Calculations on Sn2FeF6 in P-1 with r2SCAN+U+rVV10 yield a hull distance of 85 meV atom⁻¹, a theoretical density of 5.16 g/cc and an E_form (SOC) of -2.370 eV atom⁻¹.

With DFT (r2SCAN), we obtain for AlNaSiS4 in Cmcm a first-neighbor distance r(Si–S) of 2.13 Å, a first-neighbor distance r(Al–S) of 2.26 Å and a first-neighbor distance r(Na–S) of 2.86 Å.

Calculations on NbYBa2O6 in Fm-3m (biaxial ε∥ = +1.6%, (001) plane) with DFT-PBEsol (remark: doubtful) yield an electron effective mass of 0.68 mₑ.

With DFT (r2SCAN), we obtain for Zr3Rb2OF12 in R-3m (temperature: 300 K) a median vg of heat-carrying phonons along the direction of lowest κ of 1.5 km s⁻¹ and a median phonon lifetime (heat-carrying modes, minimum-κ direction) of 10 ps.

Calculations on Rb8Au3OBr3 in R-3m with r2SCAN+rVV10 yield a n(Br 4p) per atom summed over filled states of 5.8 and a DOS-weighted average of E − E_VBM over occupied Br 4p states of -2.97 eV.

Calculations on PdNiAs in P-62m with DFT (r2SCAN) yield a dimensionless electron–phonon coupling (EPC) strength λ of 0.51, a share of the total EPC constant due to the three lowest-frequency phonon branches of 36 %, a critical temperature for superconductivity of 0.84 K, a Tc^aniso of 0.94 K, a critical temperature Tc estimated with McMillan's equation of 0.99 K and an Allen-Dynes superconducting critical temperature of 1.0 K.

With DFT (r2SCAN), we obtain for NaZnSiO4H in P2_12_12_1 a maximum e33 over all directions of 0.13 C/m², a maximum longitudinal piezoelectric coefficient d33* of 1.9 pC/N, a largest shear piezoelectric modulus d of 6.3 pC/N, an abs(dh) of 0.0 pC/N, a longitudinal g_max of 31.4 mV m/N and a maximum piezoelectric coupling k² for the thickness mode of 0.2 %.

With DFT (r2SCAN), we obtain for Ti2PdC in R-3m a plasma energy of 3.81 eV, an RMS Fermi velocity of 3.28 ×10⁵ m/s, a ρλ of 11.7 ×10⁻¹⁶ Ω m², a smallest principal plasma frequency of 2.91 eV, a highest plasma frequency ωp in any direction of 4.18 eV and a resistivity–mean free path product along the best axis of 9.77 ×10⁻¹⁶ Ω m².

With DFT (r2SCAN), we obtain for Na2Si2S5 in Cmcm a VB1–VB2 splitting of 0.00 eV.

With r2SCAN+rVV10 shifted to the HSE06 gap, we obtain for C3H11IN2 in P2_1/c a lowest photon energy with direct absorption coefficient α_dir ≥ 1 μm⁻¹ of 5.66 eV, a calculated offset of the absorption onset above the band gap of 0.02 eV, a lowest photon energy with direct absorption coefficient α_dir ≥ 10 μm⁻¹ of 5.99 eV, an α at 589 nm (direct transitions only) of 0.00 per μm and an ideal solar cell efficiency for a 0.5 μm thick absorber with direct absorption only of 0.0 %.

Calculations on AlTh2Si2 in Immm with DFT (r2SCAN) yield an absolute value of eQV_zz/h at the aluminum nucleus of 9.64 MHz, a highest ν_NQR(Al) of 2.86 MHz, a principal EFG component Vzz at the Si site of -3.36 ×10²¹ V/m² and a silicon electric field gradient (EFG) asymmetry parameter of 0.96.

With r2SCAN and HSE06, we obtain for RuSr4O6 in R-3c a wavenumber ν̃ of the most intense IR line of 438 cm^-1, a band strength A of the most intense IR absorption of 2125 km/mol, an infrared intensity sum of 7879 km/mol and a frequency of the highest polar LO mode of 596 cm^-1.